First-principles data

We ran DFT-r2SCAN on CaLaC4 (C2/m) and found that its shear modulus G is 35.5 GPa, its tensile modulus is 92.2 GPa, its negative ratio of transverse to axial strain is 0.30, its crystallographic density D_x is 3.81 g/cc, its modulus of hydrostatic compression is 72.3 GPa and its Ranganathan–Ostoja-Starzewski anisotropy index is 4.4. We ran r2SCAN+rVV10 with HSE06 band edges on a Vac_Br center in alpha-titanium nitride bromide (in equilibrium with the host's decomposition products) (remark: further charges may be stable) and found that its defect formation enthalpy with the Fermi energy at midgap is 0.57 eV. When Fe2Pt (Immm) is calculated with DFT-r2SCAN, the first-neighbor distance r(Fe–Fe) is 2.55 Å and the first-neighbor distance r(Fe–Pt) is 2.64 Å. We ran DFT-r2SCAN on dimolybdenum carbide (Mo2C) (Pn-3m) and found that its spin polarization of the current (negative for minority spin) is 0.00 %, its minimum plasma frequency over all directions is 5.02 eV, its highest Drude plasma frequency along any direction is 5.02 eV, its resistivity–mean free path product is 10.1 10⁻¹⁶ Ω m², its ρ × λ (best axis) is 10.1 10⁻¹⁶ Ω m² and its highest ρλ among the transport axes is 10.1 10⁻¹⁶ Ω m². We ran DFT-r2SCAN on BaHfGe2O7 (C2) and found that its Hf NQCC (absolute value) is 1412 MHz, its position of the highest-frequency peak in the hafnium NQR spectrum is 302 MHz, its principal EFG component V_zz at the Ge site is -7.16 ×10²¹ V/m², its asymmetry parameter of the electric field gradient at Ge is 0.95, its Ge NQCC (absolute value) is 33.9 MHz and its position of the highest-frequency peak in the germanium NQR spectrum is 5.22 MHz. We ran DFT-r2SCAN on CaGaAlSe2S2 (P2_1) (+1.6% equibiaxial strain in (010), other strain components zero) and found that its mean nearest-neighbour (NN) spacing is 2.395 Å and its distance from gallium to the furthest atom in its first coordination sphere is 2.446 Å. We ran r2SCAN+rVV10 on the 1L MoSi2N4/platinum(100) interface and found that its unrelaxed work of adhesion is 0.575 J/m^2, its interlayer distance is 2.97 Å, its work function Φ of the contact is 5.795 eV and its change in vacuum level upon adsorption of the 2D material is -1.034 eV. We ran DFT-HSE06 on Ba3U2PuO9 (Cm) and found that its theoretical VBM–CBM gap is 2.01 eV. We ran DFT-HSE06 on Pt2PdGe (Fmmm) and found that its theoretical E_g (with SOC) is 0.00 eV. We ran r2SCAN+rVV10 on C2H8BrN (C2/c) and found that its m_e* (DOS) is 1.0 mₑ, its N_c at 300 K is 2.6e+19 cm^-3, its splitting between the lowest and second-lowest conduction bands is 0.25 eV, its effective mass (holes) is 3.0 mₑ, its m_h* (DOS) is 3.4 mₑ and its effective density of states at the valence band edge at 300 K is 1.6e+20 cm^-3. We ran DFT-PBEsol on Na3ClBr2 (P-3m1) and found that its theoretical VBM–CBM gap is 4.12 eV. When TiNb2Si3Ge3 (C2) is calculated with DFT-HSE06, the electronic DOS in a window of about ±0.4 eV centered on the Fermi energy is 0.230 states/eV per atom, the Voigt–Reuss–Hill shear modulus is 135.9 GPa, the polycrystalline Young's modulus (Hill) is 320.7 GPa, the highest zone-center phonon frequency of the computed cell is 362.0 cm⁻¹, the Poisson's ratio (Hill) is 0.180 and the polycrystalline longitudinal sound velocity is 7.276 km s⁻¹. Experimentally, AlAsO4 (P3121) has a density of 3.25 g/cm³. When AlAsO4 (P3121) is calculated with DFT-r2SCAN, the energy above hull (E_hull) is 0.0 meV/atom, the cohesion energy is 5.15 eV atom⁻¹ and the crystallographic density D_x is 3.33 g/cc. We ran r2SCAN+U on NiNp3O10 (P-1) and found that its number of electrons in occupied 2p states per O atom is 4.5 and its mean energy of the filled oxygen 2p states measured from the valence band edge is -2.74 eV. When LiMgCoNiGe2 (P4mm) is calculated with DFT-r2SCAN, the crystallographic density D_x is 5.41 g/cc, the formation energy ΔE_cp relative to the most competing phases is 28 meV/atom, the cohesion energy is 3.67 eV atom⁻¹ and the N(E_F) is 0.48 per eV per atom. When LiCdPuO5 (C2/c) is calculated with r2SCAN shifted to the HSE06 gap, the static refractive index n(0) is 2.16, the ε_∞ is 4.68, the optical constant n at 589 nm is 2.30, the zero-frequency electronic birefringence Δn(0) is 0.052, the birefringence at 589 nm is 0.053 and the V-number is 9.2.